Simulation summary

1. Mo2Si2O7 [P-31m]: r2SCAN+U fraction of the positive contribution to thermal expansion canceled by modes with negative Grüneisen parameters at 300 K (r2SCAN+U) 68 %, average linear thermal expansivity at T = 300 K from a full QHA calculation with r2SCAN+U 0.7 ppm/K, thermoelastic relaxation strength at 300 K (r2SCAN+U) 0.10 parts per thousand